Calculated properties

samarium oxymolybdate (Sm2MoO6) [C2/c], at 600 kelvin
functional: r2SCAN
phonon thermal conductivity in the a direction inside one 100 nm grain: 1.6 W/mK
intragrain lattice thermal conductivity along b for a grain size of 100 nm: 1.4 W/mK
c-axis lattice thermal conductivity of a single 100 nm grain: 1.8 W/mK

alpha-vanadia, interstitial H
functional: HSE06
(+/0) defect level above the top of the valence band: 2.39 eV
(+/0) defect level below the bottom of the conduction band: 0.98 eV